r2SCAN, quasi-harmonic to first order gives monoclinic CdAl2S4 (cadmium thioaluminate) in #7 a direction-averaged linear expansion coefficient αL(300 K) computed with the r2SCAN functional of 7.7 10⁻⁶/K, an average linear thermal expansion coefficient from 300 to 1000 K calculated with r2SCAN of 8.6 10⁻⁶/K, a thermodynamic Gruneisen parameter γth at room temperature from the r2SCAN meta-GGA of 0.57 and a thermal pressure coefficient αK_T at room temperature calculated with r²SCAN of 0.88 MPa/K.

r2SCAN, quasi-harmonic to first order gives monoclinic La2Al2Si3 in #12 a direction-averaged linear expansion coefficient αL(300 K) computed with the r2SCAN functional of 10.24 10⁻⁶/K, an average linear thermal expansion coefficient from 300 to 1000 K calculated with r2SCAN of 11.0 10⁻⁶/K, a thermodynamic Gruneisen parameter γth at room temperature from the r2SCAN meta-GGA of 1.36 and a thermal pressure coefficient αK_T at room temperature calculated with r²SCAN of 2.23 MPa/K.

r2SCAN, quasi-harmonic to first order predicts that cubic Ga4SbAs3 in #215 has a direction-averaged linear expansion coefficient αL(300 K) computed with the r2SCAN functional of 6.9 10⁻⁶/K, an average linear thermal expansion coefficient from 300 to 1000 K calculated with r2SCAN of 7.4 10⁻⁶/K, a thermodynamic Gruneisen parameter γth at room temperature from the r2SCAN meta-GGA of 0.84 and a thermal pressure coefficient αK_T at room temperature calculated with r²SCAN of 1.35 MPa/K.